DFT results

formula, symmetry, functional, remark, result
Ni2LiTeO6, No. 7, DFT (r2SCAN), the magnetic order is undecided, net moment 0.00 μB/formula unit
CrTlBrCl2, No. 63, DFT (r2SCAN), -, magnetic moment per formula unit 0.00 μB
SnMn2PbO8, No. 65, r2SCAN+U, -, total magnetic moment per formula unit 0.00 μB
rutile (titanium(IV) oxide), -, hybrid DFT (HSE06), -, total spin moment 0.00 μB/formula unit
Mn4RhS8, C2/m, DFT (r2SCAN), -, total magnetic moment 0.00 μB/formula unit
Co2Cu3O8, No. 160, DFT (r2SCAN), -, magnetic moment 1.00 μB per formula unit
Ba3Sn2O5(OH)4, P-1, r2SCAN+rVV10, -, net magnetisation 0.00 μB per formula unit
CuYBaS3, No. 63, DFT (r2SCAN), -, total spin moment 0.00 μB/formula unit